monoclinic Ba2CoSi2O7 (space group C2/c) by r2SCAN+U -> phonon cut-off frequency ν_max 1043 cm-1, highest LO phonon frequency at Γ 1039 cm-1, arithmetic mean of the phonon frequencies 402 cm-1, Debye temperature ΘD based on the mean phonon frequency ⟨ω⟩ 771 K, largest phonon band gap 168 cm-1, zero-point energy (ZPE) 74.7 meV/atom